ZnHg4SSe4 in Imm2 | DFT (PBEsol) | volume of the conventional unit cell: 533.8 Å³ | number of formula units Z: 2
monoclinic Ag$_{2}$Au$_{2}$In in C2/c | DFT (r2SCAN) | volume of the conventional unit cell (Z = 4): 363.4 Å³ | volume per atom: 18.17 Å³
hexagonal LaRbS2 in P6_3/mmc | DFT (r2SCAN) | volume of the conventional unit cell (8 atoms): 246.7 Å³ | volume per atom: 30.84 Å³
hexagonal HfZr$_{3}$N$_{4}$ in P$\bar{6}$m2 | DFT (r2SCAN) | volume of the conventional unit cell: 95.57 Å³ | number of formula units Z: 1
tetragonal PuSbTe in P4/nmm | PET-OMat-S (machine-learned potential) | volume of the conventional unit cell: 170.4 Å³ | number of formula units Z: 2 | volume per atom: 28.39 Å³
cubic ordered Zn$_{0.5}$Cd$_{0.5}$ in Fd$\bar{3}$m | PET-OMat-S (machine-learned potential) | volume of the conventional unit cell: 312.1 Å³ | number of atoms in the cell: 16
triclinic BaPd(IO$_{3}$)$_{4}$ in P1 | DFT (PBE) | volume of the conventional unit cell: 326.9 Å³ | number of formula units Z: 1 | volume per atom: 18.16 Å³
tetragonal LaRhAl$_{4}$Si$_{2}$ in P4/mmm | DFT (r2SCAN) | volume of the conventional unit cell: 145.1 Å³ | number of formula units Z: 1
orthorhombic AgAl in Cmme | DFT (r2SCAN) | volume of the conventional unit cell (16 atoms): 262.5 Å³ | volume per atom: 16.40 Å³
orthorhombic YNiAg in Cmcm | r2SCAN+rVV10 | volume of the conventional unit cell: 222.0 Å³ | number of atoms in the cell: 12
tetragonal Mn$_{3}$GaAl$_{5}$ in P4/nmm | DFT (r2SCAN) | volume of the conventional unit cell: 514.8 Å³ | number of formula units Z: 4 | volume per atom: 14.30 Å³
tetragonal Li$_{2}$PbWO$_{6}$ in P4/m | MACE-MPA-0 (machine-learned potential) | volume of the conventional unit cell: 125.6 Å³ | number of formula units Z: 1
triclinic La$_{3}$Mo$_{4}$O$_{16}$F in P$\bar{1}$ | DFT (r2SCAN) | volume of the conventional unit cell (Z = 2): 744.0 Å³
orthorhombic La$_{3}$P$_{2}$S in Immm | r2SCAN+rVV10 | volume of the conventional unit cell: 322.0 Å³ | number of atoms in the cell: 12
orthorhombic Ta$_{2}$NbGe$_{6}$ in C222 | DFT (PBE) | volume of the conventional unit cell (18 atoms): 295.5 Å³ | volume per atom: 16.41 Å³
rhombohedral SrHgO$_{2}$ in R$\bar{3}$m | hybrid DFT (HSE06) | volume of the conventional unit cell (hexagonal axes): 244.8 Å³ | number of atoms in the cell: 12